{"compound": "Ca4PdO6", "space_group": "R-3c", "system": "(11-20) surface, ending in Ca2O2 over Ca, from the bulk band edges", "method": "r2SCAN", "surface ionization energy [eV]": 4.40}
{"compound": "tetragonal K2OsP2Ru", "space_group": "P-4m2, tetragonal", "method": "r2SCAN+rVV10", "calculated band gap [eV]": 0.00}